Computed values

Compound  Symmetry  System  Method  Remark  Result
MoN4Sc3  P2/c, no. 13  -  DFT (r2SCAN)  -  density ρ 5.46 g/cc; energy relative to the most stable decomposition products -7 meV/atom; cohesive energy of the solid 6.39 eV per atom
HfZr3O8  I-42m  Zr on Hf's site  r²SCAN with HSE06 band edges  -  zero-phonon line (ZPL) for electron capture at q = +2 4.20 eV; structural relaxation energy after a defect of charge +2 captures an electron 3.39 eV; mean phonon energy Eph for capture of an electron by the +2 charge state 67 meV; Huang–Rhys factor S (lower bound, electron capture, q = +2) 50.4; classical barrier for electron capture by multiphonon emission at a center of charge +2 0.05 eV
Bi2DyIO4  P4/mmm, no. 123  -  r²SCAN shifted to the HSE06 gap  4f levels left out  calculated excess of the optical onset over the energy gap 0.54 eV; direct-transition absorption onset at α = 10 × 10⁴ cm⁻¹ 3.56 eV; α_direct at λ = 589 nm 0.00 per μm; theoretical maximum power conversion efficiency of a 0.5 μm thick solar cell from direct absorption 6.5 %
Al3PtU2  P63/mmc, no. 194  -  DFT (r2SCAN)  -  width of the energy range where the principal components of Re ε differ in sign 0.00 eV; mean ε2 over 800–2500 nm (interband only, no Drude term) 46
UMn2Ge2  I4/mmm  +3.6% biaxial strain in the (001) plane, other dimensions held  hybrid DFT (HSE06)  -  electronic density of states near the Fermi level (within about 0.2 eV) 0.298 states/eV per atom; spin polarisation near the Fermi level -10.36 %; highest spin moment of any atom 4.181 Bohr magnetons
tungsten oxytetrabromide  I4, no. 79  Se-on-Br substitution (Se(Br)), μi fixed by the host's decomposition phases  r²SCAN+rVV10 with HSE06 band edges  further charges may be stable  defect formation energy at the valence band maximum (q = +2) -0.13 eV; defect formation energy at the valence band maximum (q = +1) 0.33 eV; defect formation energy at the valence band maximum (q = 0) 1.47 eV; defect formation energy at the valence band maximum (q = -1) 2.65 eV
CaFrI3  P63/mmc, no. 194  -  r²SCAN+rVV10  -  hole effective mass in the ab plane 0.98 m_0; hole effective mass along c 2.4 m_0
Hg3O12SrTi4  R3, no. 146  -  r²SCANh  -  static dielectric constant 127
Al2AuCr  Cmmm, no. 65  -  DFT (r2SCAN)  -  E_form -0.3 eV per atom
Al4CuInO8  R3m, no. 160  at the lattice parameters of CuAl4GaO8  HSEsol  -  minimum optical phonon frequency ω_min at the Γ point (imaginary modes negative) 108.1 cm⁻¹
Ta3Cr2  I4/mmm  -  BEEF-vdW  -  calculated VBM–CBM gap 0.0 eV
antifluorite lithium oxide  -  vanadium-on-Li substitution  DD-RSH-CAM  -  (4+/3+) CTL below the CBM 8.65 eV; (3+/2+) CTL above the VBM 1.70 eV; (3+/2+) CTL below the CBM 7.42 eV; (2+/+) CTL above the VBM 4.71 eV
Mg5ZnO6  P-3m1  -  DFT (r2SCAN)  -  volume per atom 9 Å3/atom
Mn2VGa  Fm-3m  -  DFT (r2SCAN)  -  √⟨u²⟩ per Cartesian component for Mn at 0 K 0.043 Å; √⟨u²⟩ per Cartesian component for V at 0 K 0.042 Å; √⟨u²⟩ per Cartesian component for Ga at 0 K 0.041 Å
La5YN6  C2/m  -  r²SCAN+SOC  -  bandgap (r2SCAN, SOC included) 0.22 eV
BeGe20N40Si10  Pm, no. 6  -  DFT (r2SCAN)  -  energy relative to the most stable decomposition products 45 meV/atom
Al3FeNi2  P4/mmm, no. 123  -  DFT (r2SCAN)  -  interband part of Im ε(ω) at a photon energy of 0.5 eV 49; interband part of Im ε(ω) at a photon energy of 0.75 eV 36; interband part of Im ε(ω) at a photon energy of 1 eV 25; interband part of Im ε(ω) at a photon energy of 1.25 eV 23; interband part of Im ε(ω) at a photon energy of 1.5 eV 17; interband part of Im ε(ω) at a photon energy of 2 eV 14
P21/c LaTaO4 (100)/I-42d CuGaSe2 (110) stack  -  -  r²SCAN+rVV10 with HSE06 band edges  -  valence band offset Ev(film) − Ev(substrate) -3.10 eV; conduction band offset Ec(film) − Ec(substrate) 0.53 eV
AgCeCl8Na2  P-1, no. 2  -  r²SCAN+rVV10 shifted to the HSE06 gap  -  calculated excess of the optical onset over the energy gap 0.03 eV; direct-transition absorption onset at α = 10 × 10⁴ cm⁻¹ 1.65 eV; α_direct at λ = 589 nm 4.6 per μm; theoretical maximum power conversion efficiency of a 0.5 μm thick solar cell from direct absorption 24.2 %
LiY2Os  Fm-3m  -  DFT (r2SCAN)  -  mean net atomic charge of Li from Bader analysis 0.81 e; mean net atomic charge of Y from Bader analysis 1.30 e; mean net atomic charge of Os from Bader analysis -3.42 e
O7SU3  Pm, no. 6  -  r²SCAN+U  -  largest magnetic moment from the spin density integrated over an atomic sphere 0.90 Bohr magnetons
glassy O60Ga40  -  Cu interstitial (Cu(i)), at the VBM, averaged over sites, with fcc copper as the elemental reference  DFT (r2SCAN)  the same calculation in HSE06 failed its lab check; a learned potential made the glass; only 1 of 6 sites gave a value  defect formation enthalpy in charge state 0 3.63 eV
Ca5Li4Pt4  I4/m, no. 87  -  DFT (r2SCAN)  -  electron population outside the atomic regions per formula unit 0.09
AsSb3Sc4  Cmmm, no. 65  -  DFT (r2SCAN)  -  reflectance (λ = 450 nm) 46 %; reflectance (λ = 550 nm) 41 %; reflectance (λ = 633 nm) 43 %; reflectance (λ = 650 nm) 43 %
Mg (0001) on a Ta2C (0001) substrate  -  -  r²SCAN+rVV10  -  work of separation 2.76 J/m2; work of adhesion Wad (at most 2γ_metal) 1.33 J/m2; contact angle θ 0 °; vertical distance across the interface 2.44 Å
NaPRa  P-62m, no. 189  (11-22) face  DFT (r2SCAN)  perhaps lowered by a distortion  E_surf 0.6 J/m2
GeLa2NiO6  C2/m, no. 12  -  r²SCAN+U  -  mean net atomic charge of La from Bader analysis 2.16 e; mean net atomic charge of Ni from Bader analysis 1.34 e; mean net atomic charge of Ge from Bader analysis 2.52 e; mean net atomic charge of O from Bader analysis -1.36 e
KCuZrSe3  Cmcm  (001) surface, ending in half a plane of KCuSe over Se, from the bulk band edges  DFT (r2SCAN)  -  surface electron affinity χ 4.0 eV
RbNaMg2P2  P4mm  -  r²SCAN+D4  -  static dielectric constant 12
titanium dioxide  Pbcn, no. 60  -  r²SCAN+SOC  -  hole-band spin splitting 0.00 meV; spin-splitting coefficient αVB 0.00 eV Å; magnitude of the conduction-band spin splitting 0.00 meV; k-linear conduction-band spin-splitting coefficient 0.00 eV Å
C3H5N5  P21/c  -  r²SCAN+rVV10  -  Bader volume averaged over C sites 5.4 Å3; Bader volume averaged over H sites 3.4 Å3; Bader volume averaged over N sites 15.3 Å3
Sb2CuTe4  P3m1  on the lattice of Sb2AgTe4  hybrid DFT (HSE06)  -  calculated VBM–CBM gap 0.0 eV